AlSiAsS in P3m1
functional: r2SCAN+rVV10 and r2SCAN
dimensionless Fröhlich coupling strength for electrons: 0.257
polaronic binding energy of a conduction electron: 13 meV
conduction-band polaron mass: 0.56 m_0
Frohlich coupling strength for holes: 0.320
polaronic binding energy of a hole: 16 meV
hole polaron effective mass: 0.60 m_0

LiBO2 in P21/c
functional: DFT (r2SCAN)
dimensionless Fröhlich coupling strength for electrons: 1.93
polaronic binding energy of a conduction electron: 206 meV
conduction-band polaron mass: 0.93 m_0
Frohlich coupling strength for holes: 4.45
polaronic binding energy of a hole: 472 meV
effective longitudinal optical phonon frequency: 103 meV

Nd3CuGeS7 in No. 173
functional: DFT (r2SCAN)
dimensionless Fröhlich coupling strength for electrons: 1.39
polaronic binding energy of a conduction electron: 43 meV
conduction-band polaron mass: 0.93 m_0
Frohlich coupling strength for holes: 1.92
polaronic binding energy of a hole: 59 meV
hole polaron effective mass: 1.8 m_0

GaAsO3 in No. 8
functional: DFT (r2SCAN)
dimensionless Fröhlich coupling strength for electrons: 1.30
polaronic binding energy of a conduction electron: 96 meV
conduction-band polaron mass: 0.48 m_0
Frohlich coupling strength for holes: 2.85
polaronic binding energy of a hole: 214 meV
hole polaron effective mass: 3.3 m_0

LiSr2SiO4F in P21/m
functional: DFT (r2SCAN)
dimensionless Fröhlich coupling strength for electrons: 3.35
polaronic binding energy of a conduction electron: 173 meV
conduction-band polaron mass: 1.0 m_0
Frohlich coupling strength for holes: 8.53
effective longitudinal optical phonon frequency: 49 meV

perovskite neodymium scandium oxide
functional: DFT (r2SCAN)
dimensionless Fröhlich coupling strength for electrons: 3.52
polaronic binding energy of a conduction electron: 263 meV
effective longitudinal optical phonon frequency: 71 meV

palladium(II) oxide chloride in No. 141
functional: DFT (r2SCAN)
dimensionless Fröhlich coupling strength for electrons: 0.648
polaronic binding energy of a conduction electron: 20 meV
conduction-band polaron mass: 1.6 m_0
Frohlich coupling strength for holes: 0.685
polaronic binding energy of a hole: 21 meV
hole polaron effective mass: 1.9 m_0

CaTaAsO6 in P-31c
functional: DFT (r2SCAN)
dimensionless Fröhlich coupling strength for electrons: 2.98
polaronic binding energy of a conduction electron: 204 meV
conduction-band polaron mass: 1.7 m_0
effective longitudinal optical phonon frequency: 68 meV

Li2PdO2 in No. 71
functional: DFT (r2SCAN)
dimensionless Fröhlich coupling strength for electrons: 1.52
polaronic binding energy of a conduction electron: 111 meV
conduction-band polaron mass: 1.4 m_0
effective longitudinal optical phonon frequency: 72 meV

HfP2Se6 in R3
functional: r2SCAN+rVV10 and r2SCAN
dimensionless Fröhlich coupling strength for electrons: 0.884
polaronic binding energy of a conduction electron: 24 meV
effective longitudinal optical phonon frequency: 27 meV

βII-lithium zinc orthosilicate
functional: DFT (r2SCAN)
dimensionless Fröhlich coupling strength for electrons: 1.68
polaronic binding energy of a conduction electron: 142 meV
conduction-band polaron mass: 0.63 m_0
effective longitudinal optical phonon frequency: 83 meV

K3Y(BO3)2 in No. 58
functional: DFT (r2SCAN)
dimensionless Fröhlich coupling strength for electrons: 3.28
polaronic binding energy of a conduction electron: 186 meV
conduction-band polaron mass: 1.2 m_0
Frohlich coupling strength for holes: 6.85
effective longitudinal optical phonon frequency: 53 meV

CuAlTeS in No. 9
functional: DFT (r2SCAN)
dimensionless Fröhlich coupling strength for electrons: 0.227
polaronic binding energy of a conduction electron: 9.9 meV
conduction-band polaron mass: 0.22 m_0
Frohlich coupling strength for holes: 0.387
polaronic binding energy of a hole: 17 meV
hole polaron effective mass: 0.53 m_0

SrAg2SnS4 in No. 23
functional: DFT (r2SCAN)
dimensionless Fröhlich coupling strength for electrons: 1.30
polaronic binding energy of a conduction electron: 29 meV
conduction-band polaron mass: 0.38 m_0
Frohlich coupling strength for holes: 1.58
polaronic binding energy of a hole: 36 meV
hole polaron effective mass: 0.60 m_0

Ca5TiN4F2 in No. 38
functional: DFT (r2SCAN)
dimensionless Fröhlich coupling strength for electrons: 1.67
polaronic binding energy of a conduction electron: 109 meV
conduction-band polaron mass: 0.96 m_0
effective longitudinal optical phonon frequency: 64 meV

stillwellite-type LBGO in No. 144
functional: DFT (r2SCAN)
dimensionless Fröhlich coupling strength for electrons: 2.53
polaronic binding energy of a conduction electron: 162 meV
conduction-band polaron mass: 1.1 m_0
Frohlich coupling strength for holes: 8.20
effective longitudinal optical phonon frequency: 62 meV

Sr7Sn(BO3)6 in No. 148
functional: DFT (r2SCAN)
dimensionless Fröhlich coupling strength for electrons: 3.56
polaronic binding energy of a conduction electron: 180 meV
conduction-band polaron mass: 1.4 m_0
effective longitudinal optical phonon frequency: 48 meV

Na3Sc(BO3)2 in P21/c
functional: DFT (r2SCAN)
dimensionless Fröhlich coupling strength for electrons: 3.00
polaronic binding energy of a conduction electron: 213 meV
conduction-band polaron mass: 1.2 m_0
Frohlich coupling strength for holes: 6.99
effective longitudinal optical phonon frequency: 68 meV

CuAuGa2Te4 in No. 82
functional: r2SCAN+rVV10 and r2SCAN
dimensionless Fröhlich coupling strength for electrons: 0.060
polaronic binding energy of a conduction electron: 1.2 meV
conduction-band polaron mass: 0.040 m_0
Frohlich coupling strength for holes: 0.173
polaronic binding energy of a hole: 3.4 meV
effective longitudinal optical phonon frequency: 20 meV

Y3O4Br in No. 63
functional: DFT (r2SCAN)
dimensionless Fröhlich coupling strength for electrons: 2.35
polaronic binding energy of a conduction electron: 115 meV
conduction-band polaron mass: 0.75 m_0
Frohlich coupling strength for holes: 4.91
polaronic binding energy of a hole: 250 meV
effective longitudinal optical phonon frequency: 47 meV

TlAgTeO3 in No. 45
functional: r2SCAN+rVV10 and r2SCAN
dimensionless Fröhlich coupling strength for electrons: 2.23
polaronic binding energy of a conduction electron: 66 meV
conduction-band polaron mass: 0.97 m_0
effective longitudinal optical phonon frequency: 29 meV

ordered ZnTe0.5S0.5 in No. 8
functional: DFT (r2SCAN)
dimensionless Fröhlich coupling strength for electrons: 0.384
polaronic binding energy of a conduction electron: 13 meV
conduction-band polaron mass: 0.17 m_0
Frohlich coupling strength for holes: 0.739
polaronic binding energy of a hole: 25 meV
hole polaron effective mass: 0.44 m_0

CaY2HfO6 in No. 146
functional: DFT (r2SCAN)
dimensionless Fröhlich coupling strength for electrons: 2.00
polaronic binding energy of a conduction electron: 155 meV
conduction-band polaron mass: 0.87 m_0
effective longitudinal optical phonon frequency: 75 meV

LaY3Sc4O12 in No. 6
functional: DFT (r2SCAN)
dimensionless Fröhlich coupling strength for electrons: 4.22
polaronic binding energy of a conduction electron: 317 meV
Frohlich coupling strength for holes: 3.47
polaronic binding energy of a hole: 259 meV
effective longitudinal optical phonon frequency: 70 meV

Ca2Bi2O5 in No. 2
functional: DFT (r2SCAN)
dimensionless Fröhlich coupling strength for electrons: 5.67
Frohlich coupling strength for holes: 6.72
effective longitudinal optical phonon frequency: 47 meV

lithium aluminium chloride in No. 14
functional: DFT (r2SCAN)
dimensionless Fröhlich coupling strength for electrons: 3.09
polaronic binding energy of a conduction electron: 113 meV
conduction-band polaron mass: 0.94 m_0
effective longitudinal optical phonon frequency: 35 meV

ZnCo2Se4 in No. 227
functional: DFT (r2SCAN)
dimensionless Fröhlich coupling strength for electrons: 0.068
polaronic binding energy of a conduction electron: 1.4 meV
conduction-band polaron mass: 0.59 m_0
Frohlich coupling strength for holes: 0.130
polaronic binding energy of a hole: 2.6 meV
hole polaron effective mass: 3.3 m_0

Ca2CdAs2 in No. 36
functional: r2SCAN+rVV10 and r2SCAN
dimensionless Fröhlich coupling strength for electrons: 0.449
polaronic binding energy of a conduction electron: 12 meV
conduction-band polaron mass: 0.17 m_0
Frohlich coupling strength for holes: 0.743
polaronic binding energy of a hole: 20 meV
hole polaron effective mass: 0.41 m_0

BaSrZnS3 in Pnma
functional: r2SCAN+rVV10 and r2SCAN
dimensionless Fröhlich coupling strength for electrons: 1.66
polaronic binding energy of a conduction electron: 58 meV
conduction-band polaron mass: 0.68 m_0
Frohlich coupling strength for holes: 2.63
polaronic binding energy of a hole: 93 meV

gallium monosulfide in No. 160
functional: r2SCAN+rVV10 and r2SCAN
dimensionless Fröhlich coupling strength for electrons: 0.574
polaronic binding energy of a conduction electron: 25 meV
conduction-band polaron mass: 0.52 m_0
Frohlich coupling strength for holes: 0.746
polaronic binding energy of a hole: 33 meV
hole polaron effective mass: 0.63 m_0

ordered Mg0.2Cd0.8Te in No. 119
functional: r2SCAN+rVV10 and r2SCAN
dimensionless Fröhlich coupling strength for electrons: 0.365
polaronic binding energy of a conduction electron: 8.1 meV
conduction-band polaron mass: 0.12 m_0
Frohlich coupling strength for holes: 0.780
polaronic binding energy of a hole: 17 meV
effective longitudinal optical phonon frequency: 22 meV

α-Hg3S2Cl2
functional: r2SCAN+rVV10 and r2SCAN
dimensionless Fröhlich coupling strength for electrons: 2.00
polaronic binding energy of a conduction electron: 40 meV
conduction-band polaron mass: 0.52 m_0
effective longitudinal optical phonon frequency: 19 meV